Calculated properties

orthorhombic Al3Ga3Y2 (space group #47) | r2SCAN | energy above hull 72 meV/atom | cohesive energy 3.92 eV/atom | states at Fermi level 0.37 per eV per atom | unenhanced Sommerfeld coefficient 6.96 mJ/(mol K²) | density 5.10 g/cm³